DFT (r2SCAN) gives monoclinic SnBiF5 (space group Cm) a Bader partial charge averaged over Bi sites of 2.27 e, a Bader partial charge averaged over Sn sites of 1.63 e and a Bader partial charge averaged over F sites of -0.78 e.